Calculated properties

crystal; symmetry; theory; result; lab value
Zr2TiCo3; Imma; DFT-r2SCAN; "energy above hull 32 meV/atom; cohesive energy 5.36 eV/atom; states at Fermi level 0.55 per eV per atom; unenhanced Sommerfeld coefficient 7.74 mJ/(mol K²); density 7.27 g/cm³"; -
Ca8Ga3; P-1; DFT-r2SCAN; "energy above hull 12 meV/atom; cohesive energy 2.63 eV/atom; states at Fermi level 0.19 per eV per atom; unenhanced Sommerfeld coefficient 5.1 mJ/(mol K²); density 2.62 g/cm³"; -
MnNbTe2; Cmce; r²SCAN+rVV10; "energy above hull 90 meV/atom; cohesive energy 4.26 eV/atom; states at Fermi level 0.25 per eV per atom; unenhanced Sommerfeld coefficient 2.36 mJ/(mol K²); density 6.77 g/cm³; formation energy with spin-orbit coupling -0.443 eV/atom"; -
La8As3PSe4; R-3m; r²SCAN+rVV10; "energy above hull 1 meV/atom; cohesive energy 5.70 eV/atom; states at Fermi level 0.41 per eV per atom; unenhanced Sommerfeld coefficient 15.5 mJ/(mol K²); density 6.12 g/cm³"; -
Ce4B2N5; C2/m; DFT-r2SCAN; "energy above hull 0.0 meV/atom; cohesive energy 6.33 eV/atom; states at Fermi level 0.59 per eV per atom; unenhanced Sommerfeld coefficient 15.3 mJ/(mol K²); density 7.18 g/cm³"; Ce4B2N5 (monoclinic): density = 7.03 g/cm³ (calculated from X-ray cell)
LaY2Rh9; R-3m; DFT-r2SCAN; "energy above hull 0.0 meV/atom; cohesive energy 5.69 eV/atom; states at Fermi level 0.91 per eV per atom; unenhanced Sommerfeld coefficient 25.8 mJ/(mol K²); density 9.88 g/cm³"; -
YNi2Al; R-3m; DFT-r2SCAN; "energy above hull 22 meV/atom; cohesive energy 4.80 eV/atom; states at Fermi level 0.61 per eV per atom; unenhanced Sommerfeld coefficient 5.72 mJ/(mol K²); density 5.80 g/cm³"; -
β-TiCu4; -; DFT-r2SCAN; "energy above hull 0.0 meV/atom; cohesive energy 4.14 eV/atom; states at Fermi level 0.46 per eV per atom; unenhanced Sommerfeld coefficient 5.45 mJ/(mol K²); density 8.13 g/cm³"; -
CsFeVSe3; P21/m; DFT-r2SCAN; "energy above hull 66 meV/atom; cohesive energy 3.90 eV/atom; states at Fermi level 0.22 per eV per atom; unenhanced Sommerfeld coefficient 3.06 mJ/(mol K²); density 5.01 g/cm³"; -
V2MoCr; F-43m; DFT-r2SCAN; "energy above hull 81 meV/atom; cohesive energy 4.61 eV/atom; states at Fermi level 0.89 per eV per atom; unenhanced Sommerfeld coefficient 8.36 mJ/(mol K²); density 7.82 g/cm³"; -
MgHfPt2Al2; P-3m1; DFT-r2SCAN; "energy above hull 80 meV/atom; cohesive energy 5.37 eV/atom; states at Fermi level 0.41 per eV per atom; unenhanced Sommerfeld coefficient 5.76 mJ/(mol K²); density 10.84 g/cm³; formation energy with spin-orbit coupling -0.931 eV/atom"; -
Cu5Si2; Cmcm; DFT-r2SCAN; "energy above hull 117 meV/atom; cohesive energy 4.07 eV/atom; states at Fermi level 0.33 per eV per atom; unenhanced Sommerfeld coefficient 5.39 mJ/(mol K²); density 7.10 g/cm³"; -
TaGa; Cmcm; DFT-r2SCAN; "energy above hull 52 meV/atom; cohesive energy 5.67 eV/atom; states at Fermi level 0.21 per eV per atom; unenhanced Sommerfeld coefficient 1.00 mJ/(mol K²); density 12.87 g/cm³; formation energy with spin-orbit coupling -0.280 eV/atom"; -
Ti5Ge3; I4/mcm; DFT-r2SCAN; "energy above hull 66 meV/atom; cohesive energy 5.07 eV/atom; states at Fermi level 0.71 per eV per atom; unenhanced Sommerfeld coefficient 13.36 mJ/(mol K²); density 5.90 g/cm³"; -
ZrCoZn3; P21/m; DFT-r2SCAN; "energy above hull 88 meV/atom; cohesive energy 3.14 eV/atom; states at Fermi level 0.49 per eV per atom; unenhanced Sommerfeld coefficient 5.75 mJ/(mol K²); density 7.58 g/cm³"; -
Y3Pt4Ge13; Cc; DFT-r2SCAN; "energy above hull 93 meV/atom; cohesive energy 4.80 eV/atom; states at Fermi level 0.24 per eV per atom; unenhanced Sommerfeld coefficient 11.4 mJ/(mol K²); density 8.92 g/cm³; formation energy with spin-orbit coupling -0.513 eV/atom"; -